DFT results

At the RPBE level, Ta5VC6 in C2/m (compare: elements) shows a RPBE equilibrium volume of 11.06 A^3/atom, a RPBE formation energy of -0.513 eV per atom and a maximum atomic moment m_max at the RPBE level of 0.00 Bohr magnetons.
At the RPBE level, HfTa3Si2 in Fmm2 (compare: mixture) shows a RPBE equilibrium volume of 17.04 A^3/atom and a RPBE formation energy of -0.579 eV per atom.